DFT results

Q: What does r2SCAN0 give for Zr2Co in I4/mcm?
A: The net magnetisation is 0.00 μB per formula unit.